Simulation summary

FeMo4Ta5 in No. 123; r2SCAN meta-GGA; modulus of rigidity: 82 GPa; modulus of elasticity in tension: 219 GPa
La3O6Sn in No. 148; HSE06 hybrid DFT; calculated minimum direct band gap: 3.42 eV; calculated Eg (with SOC): 3.29 eV; calculated lowest direct energy gap with spin–orbit effects: 3.41 eV
LiCuMnCl4 in Imma; r2SCAN+U; electron effective mass for density of states calculations: 1.1 m_e; effective conduction band density of states (300 K): 2.7e+19 cm⁻³; energy difference from the first conduction band to the next with the same spin: 0.30 eV; hole effective mass: 7.6 m_e; m*_DOS,h: 6.2 m_e; VB effective density of states at 300 K: 3.8e+20 cm⁻³
As4Ba2Pt3Rh in No. 115; r2SCAN meta-GGA; principal EFG component Vzz at the Ba site: -1.39 ×10²¹ V/m²; EFG asymmetry parameter η at the Ba site: 0.64; modulus of the barium nuclear quadrupole coupling e²Qq/h: 7.92 MHz; highest ν_NQR(Ba): 4.22 MHz; principal EFG component Vzz at the Rh site: 2.64 ×10²¹ V/m²; EFG asymmetry parameter η at the Rh site: 0.00